r2SCAN+rVV10 run on Gd4SnSe3 in I4/mmm finished: energy above hull (E_hull) = 0.0 meV per atom, cohesive energy per atom = 5.37 eV per atom, total density of states (TDOS) at EF = 0.39 per eV per atom, bare electronic specific heat coefficient γ = 7.36 mJ/(mol K²), density ρ = 7.85 g/cm³, formation energy E_f calculated with spin–orbit coupling (SOC) = -1.780 eV per atom
r²SCAN run on ScCoNiP2 in I-4m2 finished: energy above hull (E_hull) = 35 meV per atom, cohesive energy per atom = 5.01 eV per atom, total density of states (TDOS) at EF = 0.43 per eV per atom, bare electronic specific heat coefficient γ = 5.05 mJ/(mol K²), density ρ = 5.83 g/cm³
PBEsol+DMFT run on BaCo2Si in P63/mmc, -3.6% biaxial strain in (0001), no Poisson relaxation finished: γ = 15.332 mJ/(mol K²)
r²SCAN run on Ag2Cr2GeS6 in C2/m finished: S_vib(50 K) = 50 J/(mol K), S_vib(100 K) = 113 J/(mol K), S_vib(200 K) = 235 J/(mol K), S_vib(298 K) = 328 J/(mol K), S_vib(600 K) = 508 J/(mol K), S_vib(1000 K) = 646 J/(mol K)
a learned potential, harmonic, on a structure that the potential relaxed and DFT didn't run on BaZr5O11 in P21/c finished: ω_upper/ω_lower of the lowest phonon gap (MLIP, 1 if none) = 1.05, zero-point energy from a machine-learned potential = 65.3 meV per atom, MLIP vibrational entropy S_vib at 298 K = 338 J/(mol K)
PBEsol+DMFT run on HfTiCo2Pd2In2 in P4mm, superlattice with 1/1 periodicity finished: γ = 36.584 mJ/(mol K²)
r²SCAN run on melt-quenched amorphous Fe74Al13B13 (remark: a learned potential made the glass) finished: phonon entropy at 300 K = 3.05 k_B per atom, zero-point energy = 46.6 meV per atom
r²SCAN run on Ba3Ir2H12 in P-3m1 finished: S_vib(50 K) = 54 J/(mol K), S_vib(100 K) = 122 J/(mol K), S_vib(200 K) = 214 J/(mol K), S_vib(298 K) = 286 J/(mol K), S_vib(600 K) = 462 J/(mol K), S_vib(1000 K) = 632 J/(mol K)
r2SCAN+rVV10 run on Rb3Ce3GeS8 in R-3m finished: energy above hull (E_hull) = 114 meV per atom, cohesive energy per atom = 4.66 eV per atom, total density of states (TDOS) at EF = 0.92 per eV per atom, bare electronic specific heat coefficient γ = 32.5 mJ/(mol K²), density ρ = 3.78 g/cm³
PBEsol+DMFT run on CaFeSi2 in Cmcm finished: γ = 12.616 mJ/(mol K²)
PBEsol+DMFT run on WMnFeAl in F-43m finished: γ = 1.424 mJ/(mol K²)
r²SCAN run on Ag5In2O6 in P-31m finished: energy above hull (E_hull) = 26 meV per atom, cohesive energy per atom = 3.58 eV per atom, total density of states (TDOS) at EF = 0.45 per eV per atom, bare electronic specific heat coefficient γ = 13.9 mJ/(mol K²), density ρ = 7.82 g/cm³
r2SCAN+rVV10 run on Ag6InBr12 in R-3 finished: energy above hull (E_hull) = 42 meV per atom, cohesive energy per atom = 2.54 eV per atom, total density of states (TDOS) at EF = 0.31 per eV per atom, bare electronic specific heat coefficient γ = 13.9 mJ/(mol K²), density ρ = 5.46 g/cm³
r²SCAN run on Y2Ni2Pt5Zn in P4/mbm finished: energy above hull (E_hull) = 37 meV per atom, cohesive energy per atom = 5.57 eV per atom, total density of states (TDOS) at EF = 0.56 per eV per atom, bare electronic specific heat coefficient γ = 13.1 mJ/(mol K²), density ρ = 13.63 g/cm³, formation energy E_f calculated with spin–orbit coupling (SOC) = -0.810 eV per atom
PBEsol+DMFT run on VGe2 in Fddd finished: γ = 7.527 mJ/(mol K²)
PBEsol+DMFT run on MnFe3Al2 in Cmmm, 6 GPa finished: γ = 66.78 mJ/(mol K²)